First-principles data

Calculations on a (111)-oriented Cd2Ag3 surface [Fdd2, #43] with r²SCAN yield a surface energy γ of 0.92 J m⁻².
Calculations on the (100) surface of YNiAl3 [Pnma] (ending in Y over Al) with r²SCAN yield a surface energy γ of 1.69 J m⁻².
Calculations on a (21-34)-oriented InY3O6 surface [R-3, #148] (Y2O2-terminated, with O beneath) with r²SCAN yield a surface energy γ of 1.34 J m⁻².
With r2SCAN+SOC, we obtain for a (001)-oriented CuSrS2 surface [Cmcm, #63] (9.0 Å film) (remark: doubtful: it includes the strain energy of another functional's geometry) a surface energy γ of 0.59 J m⁻².